Formula, Space group, Method, Result
EuAg5 intermetallic, #216, DFT (PBEsol), conventional cell volume (24 atoms) 467.9 Å³; volume per atom 19.50 Å³
Zn2NdPrSb2O2, #99, r2SCAN meta-GGA, volume of the unit cell 167.9 Å³; number of atoms in the cell 8
Gd2La3Ir2, C2/c, PBE+U, volume of the unit cell 827.1 Å³; number of formula units Z 4; volume per atom 29.54 Å³
Na3ErY2S6, C2/m, r2SCAN meta-GGA, unit cell volume 539.3 Å³; number of formula units Z 2